hexagonal GdIr3B2 (P6/mmm, hexagonal) by r²SCAN -> mass per unit volume 15.62 g/cm3, E_hull (compound itself excluded from the hull) 9 meV atom⁻¹, crystal binding energy relative to isolated atoms 7.03 eV/atom, total DOS at the Fermi energy 0.14 per eV per atom
monoclinic Cu4NiTiSe4 (C2, monoclinic) by r2SCAN+rVV10 -> mass per unit volume 6.41 g/cm3, crystal binding energy relative to isolated atoms 4.12 eV/atom
tetragonal BaSrZr2O3N2 (P4/nmm, tetragonal) by PBEsol -> mass per unit volume 5.70 g/cm3
K2PdC2 (P-3m1) by r²SCAN -> mass per unit volume 2.91 g/cm3, E_hull (compound itself excluded from the hull) -44 meV atom⁻¹, crystal binding energy relative to isolated atoms 4.27 eV/atom
cubic TlO4Cl (F-43m, cubic) by r²SCAN -> mass per unit volume 4.693 g/cm3, average nearest-neighbor distance 1.736 angstrom, length of lattice vector a 7.548 angstrom, mean distance between the thallium site and the 12 closest atoms 3.167 angstrom; vs observed: a = 7.7 Å (cubic KClO4 type, form stable above 266 C); TlO4Cl (orthorhombic, Pnma): density 4.959 g/cm³ (293 K)
tetragonal NaLiZn2Sb2 (P-4m2, tetragonal) by r2SCAN+rVV10 -> mass per unit volume 5.22 g/cm3, E_hull (compound itself excluded from the hull) 36 meV atom⁻¹, crystal binding energy relative to isolated atoms 2.34 eV/atom
monoclinic PNH3Br3 (Cm, monoclinic) by r2SCAN+D3 -> mass per unit volume 3.03 g/cm3
tetragonal GdAg6Ge2 (I4/mmm, tetragonal) by r²SCAN -> mass per unit volume 9.34 g/cm3, E_hull (compound itself excluded from the hull) 36 meV atom⁻¹, crystal binding energy relative to isolated atoms 3.41 eV/atom, total DOS at the Fermi energy 0.33 per eV per atom
monoclinic Fr4Sb2S5 (C2, monoclinic) by r2SCAN+rVV10 -> mass per unit volume 4.89 g/cm3, E_hull (compound itself excluded from the hull) 15 meV atom⁻¹
trigonal La2GeI2 (P-3m1, trigonal) by r2SCAN+rVV10 -> mass per unit volume 5.33 g/cm3, E_hull (compound itself excluded from the hull) -14 meV atom⁻¹, crystal binding energy relative to isolated atoms 4.57 eV/atom
M'-type LuTaO4 by r²SCAN -> mass per unit volume 9.74 g/cm3, E_hull (compound itself excluded from the hull) -63 meV atom⁻¹; vs observed: LuTaO4 (phase not stated): density 9.75 g/cm³
monoclinic BiTeI (C2/m, monoclinic) by r2SCAN+D4 -> mass per unit volume 6.74 g/cm3; vs observed: BiTeI (P3m1): density 6.91 g/cm³
orthorhombic Mg(CO2)(SO4) (Imm2, orthorhombic) by r²SCAN -> mass per unit volume 2.29 g/cm3, E_hull (compound itself excluded from the hull) 67 meV atom⁻¹, crystal binding energy relative to isolated atoms 5.06 eV/atom
Na2MgS2 (P-3m1) by r2SCAN+rVV10 -> mass per unit volume 2.25 g/cm3, E_hull (compound itself excluded from the hull) 136 meV atom⁻¹, crystal binding energy relative to isolated atoms 3.36 eV/atom
cubic Cs2TcCl6 (Fm-3m, cubic) by r²SCAN -> mass per unit volume 3.44 g/cm3, E_hull (compound itself excluded from the hull) -181 meV atom⁻¹, crystal binding energy relative to isolated atoms 3.44 eV/atom
rhombohedral Li2YPt2As2 (R-3m, rhombohedral) by r²SCAN -> mass per unit volume 8.46 g/cm3, crystal binding energy relative to isolated atoms 4.49 eV/atom, total DOS at the Fermi energy 0.15 per eV per atom